Computed values

Calculations on ZnPdY [P-62m, hexagonal] with r²SCAN yield a lightness in the CIE L*a*b* color space of 77, a CIELAB a* of 3, a b* coordinate in CIELAB colour space of 4 and a chroma C* of 5. With r2SCAN+SOC, we obtain for VAgLi2S4 [P-42m, tetragonal] a r²SCAN bandgap including SOC of 1.53 eV.